First-principles data

ThOI2 in P63/mmc, no. 194 by the Bethe-Salpeter equation (on r2SCAN's bands) → lowest singlet exciton binding energy from the Bethe–Salpeter equation 0.206 eV, exciton singlet–triplet splitting 9.6 meV, polarization-maximized oscillator strength of the lowest bright excitonic transition 0.2 per nm³, total oscillator strength of the lowest bright exciton 0.16 per nm³, energy difference ΔE between the first non-dark singlet state and the lowest singlet state 0.000 meV, E(first bright exciton) − E(S1) 0.000 meV
CaMgO4 in R-3, no. 148, gap: G0W0 by the Bethe-Salpeter equation (on r2SCAN's bands) → lowest singlet exciton binding energy from the Bethe–Salpeter equation 2.397 eV, E(first bright exciton) − E(S1) 1646 meV, energy difference ΔE between the first non-dark singlet state and the lowest singlet state 17 meV, total oscillator strength of the lowest bright exciton 0.40 per nm³, polarization-maximized oscillator strength of the lowest bright excitonic transition 0.6 per nm³, exciton singlet–triplet splitting 1093.5 meV